tetragonal AlCo<sub>2</sub>Fe<sub>2</sub>GaMn<sub>2</sub> [P-4m2] / DFT-r2SCAN / logarithmic volume derivative of the magnetic moment: 1.48 / bulk modulus: 130 GPa